First-principles data

When PtCuF6 [R-3] (+1% [0001] uniaxial strain) is calculated with r²SCAN, the average transverse strain is -0.505 %.

We ran HSE on an ytterbium-on-scandium substitution (Yb_Sc) in amorphous Sc2O3 (mean of the individual site values) (remark: this method missed its lab check; a learned potential made the glass; often inside a band) and found that its vertical CTL (0 → -1) vs. VBM is 5.54 eV and its vertical (Franck–Condon) 0 → -1 transition level below the CBM is -0.06 eV.